First-principles data

r2SCAN meta-GGA run on (001)-oriented OsSb2O6 surface in P-1 finished: surface ionization energy = 4.37 eV
r2SCAN+rVV10 shifted to the HSE06 gap run on Na2LiBr3 in Immm finished: refractive index in the long-wavelength limit = 1.73, high-frequency dielectric constant ε_∞ = 2.99, index of refraction n for 589 nm light = 1.76, optical anisotropy Δn in the long-wavelength limit = 0.001, optical anisotropy Δn (589 nm) = 0.001, Abbe number = 37
r2SCAN meta-GGA run on tetragonal perovskite RuSrO3 in I4/mcm, dilute Te impurity (remark: it replaces Ru) finished: solution enthalpy at the solid solubility limit = 1.48 eV, relaxation volume ΔV_rel = 5.7 Å³ per solute atom
r2SCAN+rVV10 run on Sr2ScHfAs4 in P2/m finished: theoretical band gap = 0.00 eV
r2SCAN meta-GGA run on EuPd2P2 in I4/mmm finished: Eu 5d PDOS at E_F (states/eV/Eu atom) = 0.27, Eu 4f PDOS at E_F (states/eV/Eu atom) = 0.94, Pd 4d PDOS at E_F (states/eV/Pd atom) = 0.27, P 3p PDOS at E_F (states/eV/P atom) = 0.28
r2SCAN meta-GGA run on MnFeB in P-1 finished: B-site V_zz = 0.59 ×10²¹ V/m², B-site field-gradient asymmetry parameter = 0.09, B quadrupolar coupling magnitude = 0.581 MHz, max. NQR freq. (B) = 0.291 MHz
r2SCAN meta-GGA run on Y3Pd in Cmcm finished: Y 4d PDOS at E_F (states/eV/Y atom) = 0.93, Pd 4d PDOS at E_F (states/eV/Pd atom) = 0.098
WC run on NaK2SbS2Se2 in Fmm2 finished: m_e* = 0.75 m₀